{"compound": "CaPt2Si2", "space_group": "P4/nmm", "method": "r2SCAN", "unit-cell volume (10 atoms) [Å³]": 173.7}
{"compound": "Ga2SeS", "space_group": "R3m", "method": "rev-vdW-DF2", "unit-cell volume (hexagonal axes, 12 atoms) [Å³]": 278.9}
{"compound": "MgCd2ZnTe4", "space_group": "R3m", "method": "r2SCAN", "unit-cell volume (hexagonal axes) [Å³]": 796.6, "number of atoms in the cell": 24}
{"compound": "GeSn5N8", "space_group": "R-3m", "method": "PET-OMat-S (machine-learned potential)", "unit-cell volume (hexagonal axes) [Å³]": 549.2, "number of formula units Z": 3, "volume per atom [Å³]": 13.08}
{"compound": "TiS", "space_group": "P-6m2", "method": "GFN1-xTB (tight binding)", "unit-cell volume (Z = 1) [Å³]": 31.44, "volume per atom [Å³]": 15.72}
{"compound": "half-Heusler ScPtSb", "space_group": "F-43m", "method": "r²SCAN+rVV10", "unit-cell volume (12 atoms) [Å³]": 253.7, "volume per atom [Å³]": 21.14}
{"compound": "CuSbSe", "space_group": "Pmn21", "method": "MACE-MPA-0 (machine-learned potential)", "unit-cell volume [Å³]": 130.4, "number of atoms in the cell": 6, "volume per atom [Å³]": 21.73}
{"compound": "3R-MoSSe", "method": "SevenNet-l3i5+D3(BJ) (machine-learned potential)", "unit-cell volume (hexagonal axes, 9 atoms) [Å³]": 164.3, "volume per atom [Å³]": 18.26}